Simulation summary

Formula & Space group & Method & Result \\
\hline
CrAu2CoO4 & #164 & r2SCAN+U & volume of the unit cell 91.76 Å³; number of formula units Z 1 \\
CoCu & P-6m2 & DFT-PBEsol & volume of the unit cell (Z = 1) 21.94 Å³; volume per atom 10.97 Å³ \\